- HfNi$_2$Si$_2$(100) surface (space group I4/mmm), film thickness 5.6 Å: DFT-PBEsol γ$_{surf}$ 2.51 J/m²